DFT results

MACE-MPA-0+D3(BJ) (machine-learned potential) predicts that CdHg₂Zn₂Te₅ (cadmium mercury zinc telluride) in R3m has a volume of the unit cell (hexagonal axes) of 973.7 Å³ and a number of formula units Z of 3. PET-OMAD-S (machine-learned potential) predicts that intermetallic V₃Ru in Cmcm has a volume of the unit cell of 206.6 Å³, a number of atoms in the cell of 16 and a volume per atom of 12.91 Å³. DFT (r2SCAN) gives Ag₁₆CdGe₈Mg₇O₃₂ in I4̄ a volume of the unit cell of 1778 Å³, a number of formula units Z of 2 and a volume per atom of 13.89 Å³. DFT (PBE) gives intermetallic Ru₂ZrSn in Fm3̄m a volume of the unit cell (Z = 4) of 271.0 Å³. SevenNet-0 (machine-learned potential) gives YIn2AlN4 in Cmmm a volume of the unit cell (16 atoms) of 197.0 Å³. DFT (PBEsol) gives barium cuprate (BaCuO₂) in Cmmm a volume of the unit cell (16 atoms) of 238.3 Å³. DFT (r2SCAN) predicts that intermetallic TaCdAg in P4/nmm has a volume of the unit cell of 109.9 Å³ and a number of atoms in the cell of 6. r2SCAN+U gives InNpCl₅ (indium neptunium chloride) in C2/c a volume of the unit cell (Z = 4) of 967.7 Å³. DFT (LDA) predicts that In2PAs in P3m1 has a volume of the unit cell of 314.9 Å³ and a number of formula units Z of 3. DFT (r2SCAN) gives LaCoAl4 in Pmma a volume of the unit cell (Z = 2) of 217.1 Å³ and a volume per atom of 18.09 Å³. r2SCAN+rVV10 gives CsRb2KBr4 in P2/m a volume of the unit cell of 325.9 Å³, a number of atoms in the cell of 8 and a volume per atom of 40.74 Å³. PET-OMat-S (machine-learned potential) predicts that intermetallic Zr₂OsCo in R3̄m (remark: not the ground state) has a volume of the unit cell (hexagonal axes) of 205.7 Å³ and a number of formula units Z of 3. DFT (r2SCAN) gives Sr2Ga2TaSbO10 in P2/c a volume of the unit cell of 433.3 Å³ and a number of atoms in the cell of 32. DFT (r2SCAN) predicts that intermetallic CrMn₂Pt in I4/mmm has a volume of the unit cell (8 atoms) of 117.0 Å³. PET-OMAD-S (machine-learned potential) gives Y₆InAlN₈ (yttrium indium aluminum nitride) in C2/m a volume of the unit cell (32 atoms) of 425.3 Å³. DFT (r2SCAN) gives Sc2RhIn in P4/mmm a volume of the unit cell of 78.32 Å³, a number of atoms in the cell of 4 and a volume per atom of 19.58 Å³. DFT (r2SCAN) predicts that Cu3TaS3Te in R3m has a volume of the unit cell (hexagonal axes) of 528.8 Å³, a number of atoms in the cell of 24 and a volume per atom of 22.03 Å³. hybrid DFT (HSE06) gives BaCoO₆Te in P312 a volume of the unit cell of 128.4 Å³, a number of formula units Z of 1 and a volume per atom of 14.27 Å³. DFT (PBEsol) predicts that LaPdIn₂Si (lanthanum palladium indium silicide) in I4mm has a volume of the unit cell of 218.4 Å³ and a number of formula units Z of 2. r2SCAN+rVV10 gives Mg3Si(BO3)2(CO3)2 in C2 a volume of the unit cell (Z = 2) of 358.8 Å³. SevenNet-l3i5 (machine-learned potential) predicts that intermetallic Zr₂V₂WRe in C2/m has a volume of the unit cell (Z = 2) of 208.9 Å³. DFT (PBEsol) predicts that SnGe4Si in Cm has a volume of the unit cell of 288.9 Å³ and a number of atoms in the cell of 12. DFT (PBE) predicts that rock-salt PbSe in Fm-3m has a volume of the unit cell of 238.9 Å³ and a number of atoms in the cell of 8. hybrid DFT (HSE06) gives Zr₃TiNb₂Ge₄ (zirconium titanium niobium germanide) in Amm2 a volume of the unit cell of 355.4 Å³, a number of formula units Z of 2 and a volume per atom of 17.77 Å³. DFT (PBE) gives Zr2HfTiO8 in Immm a volume of the unit cell (24 atoms) of 295.2 Å³ and a volume per atom of 12.30 Å³. DFT (PBEsol) gives intermetallic PbGa₉ in C2 a volume of the unit cell of 388.2 Å³, a number of atoms in the cell of 20 and a volume per atom of 19.41 Å³. DFT (PBE) predicts that MgZnO₂ (magnesium zinc oxide) in P3m1 has a volume of the unit cell of 49.21 Å³ and a number of formula units Z of 1. DFT (LDA) predicts that GaAl₃As₄ (gallium aluminum arsenide) in Pm has a volume of the unit cell of 178.6 Å³, a number of formula units Z of 1 and a volume per atom of 22.32 Å³. DFT (PBEsol) predicts that Mg2CdO3 in P21/m has a volume of the unit cell of 127.2 Å³, a number of atoms in the cell of 12 and a volume per atom of 10.60 Å³. DFT (PBE) predicts that cubic calcium hafnate has a volume of the unit cell (Z = 1) of 69.96 Å³. r2SCAN+rVV10 gives Na₇InS₃ (sodium indium sulfide) in I4/mmm a volume of the unit cell (Z = 4) of 1027 Å³ and a volume per atom of 23.34 Å³. DFT (r2SCAN) gives intermetallic HfNb₂Al in P2₁/m a volume of the unit cell (8 atoms) of 149.6 Å³ and a volume per atom of 18.70 Å³.